Na3AlAsP (space group C2/m); vdW-DF-C09; alloy formation enthalpy from the Ibam parent compounds Na3AlAs2 and Na3AlP2 1.264 meV per atom